Calculated properties

Crystal & Symmetry & Theory & Result \\
\hline
tetragonal LiPtH & P4/mmm, no. 123 & DFT-PBEsol & cell volume V 30.13 Å³; number of formula units Z 1; volume per atom 10.04 Å³ \\
trigonal Nb2W4Mo3 & P-3m1, no. 164 & DFT-r2SCAN & conventional cell volume 146.2 Å³; number of formula units Z 1; volume per atom 16.25 Å³ \\
orthorhombic MgHg3STe3 & Amm2, no. 38 & N12 & cell volume V 516.4 Å³; number of formula units Z 2; volume per atom 32.27 Å³ \\
orthorhombic Fe7Al3H2 & Cmmm, no. 65 & DFT-r2SCAN & unit cell volume 254.6 Å³; number of formula units Z 2; volume per atom 10.61 Å³ \\
rhombohedral ordered AlP0.6As0.4 & R3m, no. 160 & DFT (LDA) & unit cell volume (hexagonal axes, 30 atoms) 627.2 Å³ \\
α-berlinite aluminium orthophosphate & - & PBE+D3(BJ) & volume of the conventional unit cell 226.5 Å³; number of formula units Z 3; volume per atom 12.59 Å³ \\
tetragonal LaYTi2O6 & P4/mmm, no. 123 & DFT-PBEsol & unit cell volume 116.2 Å³; number of atoms in the cell 10 \\
RhPt2Pd & P4/mmm & DFT-r2SCAN & volume of the conventional unit cell 59.17 Å³; number of atoms in the cell 4 \\